Calculated properties

Crystal	Symmetry	Theory	Rms displacement at 298 K (Sr, c) [Å]	Rms displacement at 298 K (Sr, perpendicular to c) [Å]	Rms displacement at 298 K (Se, c) [Å]	Rms displacement at 298 K (Se, perpendicular to c) [Å]	Rms displacement at 298 K (S, c) [Å]	Rms displacement at 298 K (S, perpendicular to c) [Å]
tetragonal Sr5Se4S	I4/mmm	r2SCAN+rVV10	0.095	0.095	0.094	0.093	0.093	0.101